Na$_5$Sb$_4$ (I4/mmm) by r2SCAN+rVV10 => flat-surface solar absorptance 26 %, plasmonic figure of merit −ε′/ε″ at 555 nm 5.01, reflectance (555 nm) 70 %, polarization contrast in reflectance at 555 nm 76 points
Mg$_2$LiGe (Fm$\bar{3}$m) by r2SCAN => flat-surface solar absorptance 34 %, plasmonic figure of merit −ε′/ε″ at 250 nm 1.93, reflectance (250 nm) 73 %, visible light transmittance of a film 10 nm thick 28 %